We ran derived from G0W0@HSE06 on monoclinic Cs2Cd3S6 [C2/c, monoclinic] (start: HSE06) and found that its widening of HSE06's gap by G0W0 is 0.79 eV.